First-principles data

At the GW (G0W0@HSE06) level, ZnNi2O4 (I41/a) shows an energy separation between the spin-up and spin-down valence band maxima of 0.95 eV, a quasiparticle residue at the top of the valence band of 0.73 and a Z(CBM) of 0.71. At the GW (G0W0@r2SCAN) level, MgCrF₆ (R3̄) shows an energy separation between the spin-up and spin-down valence band maxima of 2.39 eV, a separation of the spin-resolved conduction band edges E_c↑ and E_c↓ of 1.36 eV, a quasiparticle residue at the top of the valence band of 0.70 and a Z(CBM) of 0.69.